Formula; Space group; Method; Remark; Magnetic moment [μB per formula unit]
PtAu₂S₄; Fmmm; r²SCAN+rVV10; -; 0.00
Li2NiO2; Immm; r²SCANh; -; 0.00
InZrCl₄F; Pmmn; r²SCAN+rVV10; -; 0.00
Pd3Pt2Ag; P4/mmm; r²SCAN; -; 1.18
NaAlGe; P4/nmm; GGA-PBE; -; 0.00
dicalcium magnesium disilicate; P-1; r²SCAN; -; 0.00
Co₁₀FeCu; Cm; r²SCAN; another spin order may be lower; 20.25
NiAg; R-3m; LDA; -; 0.25